First-principles data

| Crystal | Symmetry | Functional | Result |
|---|---|---|---|
| CdAuO2 | P-1, triclinic | HSEsol | conventional cell volume (Z = 2) 112.0 Å³; volume per atom 14.00 Å³ |
| Ta8NbWC10 | P2/m, monoclinic | PET-OMat-S (machine-learned potential) | conventional cell volume 223.3 Å³; number of formula units Z 1; volume per atom 11.17 Å³ |
| PbFCl-type calcium fluoride bromide | P4/nmm, tetragonal | r2SCAN+rVV10 | conventional cell volume (6 atoms) 118.7 Å³; volume per atom 19.79 Å³ |
| CdZn7S8 | P3m1 | WC | conventional cell volume 323.9 Å³; number of formula units Z 1 |
| Sn3SiGe2N6 | C2/m, monoclinic | DFT-LDA | conventional cell volume 281.8 Å³; number of formula units Z 2 |
| Mn2VPO7 | Cm | GGA-PBE | conventional cell volume 266.4 Å³; number of atoms in the cell 22; volume per atom 12.11 Å³ |
| Cs2LiAsS4 | Fddd, orthorhombic | r2SCAN+rVV10 | conventional cell volume 1948 Å³; number of atoms in the cell 64; volume per atom 30.44 Å³ |
| AlIn3N4 | Pm-3m | GGA-PBEsol | conventional cell volume (8 atoms) 93.56 Å³ |